formula  symmetry  case  functional  remark  result
Y6TeO12  R-3, #148  substitutional Mg impurity at the Y site (Mg_Y), in the growth that favours it most  r²SCAN with HSE06 band edges  -  E_form (E_F at midgap) 0.90 eV
Mg14TiVO16  Pmmm, #47  -  r²SCAN+U  -  bandgap pressure coefficient α_P 37.6 meV/GPa; calculated hydrostatic deformation potential of the gap (dE_g/dlnV) -6.29 eV; d ln M/d ln V 0.14; modulus of hydrostatic compression 167 GPa
ScRh2IrB  P4/mmm, #123  -  r2SCAN  -  imaginary part of the interband dielectric function at 0.5 eV 25; imaginary part of the interband dielectric function at 0.75 eV 18; imaginary part of the interband dielectric function at 1 eV 11; imaginary part of the interband dielectric function at 1.25 eV 15; imaginary part of the interband dielectric function at 1.5 eV 23; imaginary part of the interband dielectric function at 2 eV 27
BaLaAg4  Pmmm, #47  -  r2SCAN  -  Ba 5d contribution to N(E_F) in states per eV per Ba atom 0.94; La 5d contribution to N(E_F) in states per eV per La atom 1.83; La 4f contribution to N(E_F) in states per eV per La atom 0.19; Ag 4d contribution to N(E_F) in states per eV per Ag atom 0.043
Ni2RuZnN  P4/mmm, #123  -  r2SCAN  metallic, and in good metals electrons carry most of the heat  Pugh ratio (K/G) 2.42; compressional wave velocity 6.36 km s⁻¹; shear sound velocity 3.28 km s⁻¹; v_m 3.67 km s⁻¹; Debye characteristic temperature 490 K; κ_L,min 1.4 W/m-K
Sr3TiSnO7  I4mm, #107  -  HSE06  -  lattice parameter a 3.984 Å; c-axis lattice parameter 20.42 Å; crystal density 5.548 g/cm3; mean nearest-neighbour distance 2.119 Å
TlRuTeO6  P312, #149  -  r2SCAN  -  effective hole mass parallel to the ab plane 3.1 m_e; m*_h,∥c 1.2 m_e
BiTiSbO6  P-31c  -  r2SCAN  -  mean on-site force constant Φ_ii of Bi 129 N/m; mean on-site force constant Φ_ii of Ti 321 N/m; mean on-site force constant Φ_ii of Sb 576 N/m; mean on-site force constant Φ_ii of O 200 N/m
Mg4TeSe3  R3m, #160  -  r²SCAN+rVV10  -  specific heat capacity at constant volume c_V (T = 298 K) 0.399 J g⁻¹ K⁻¹
LaMg5Ni2  Immm, #71  -  r2SCAN  -  wavelength of the dip in reflectivity 600 nm; dip reflectance 62 %
TiBr2  P-3m1, #164  -  r²SCAN + spin-orbit coupling  -  titanium orbital moment m_orb for S ∥ a -0.020 μ_B
Be4FeSi  F-43m, #216  -  AM05  doubtful  average electron effective mass 0.86 m_e
TaNbMo6  P4/mmm, #123  1 + 1 superlattice  PBEsol  -  calculated electronic band gap 0.0 eV
Ba2AgCuAs2  P-6m2, #187  -  MS2  doubtful: it includes the strain energy of another functional's geometry  ΔE_f -0.8 eV atom⁻¹
MgCu4Au  F-43m, #216  -  r2SCAN  -  N(E_F) 0.32 per eV per atom
Rb3Ag2NiCl9  P-3m1, #164  -  r²SCAN+U+rVV10  -  Ag 4d contribution to N(E_F) in states per eV per Ag atom 0.63; Ni 3d contribution to N(E_F) in states per eV per Ni atom 0.11; Cl 3p contribution to N(E_F) in states per eV per Cl atom 0.25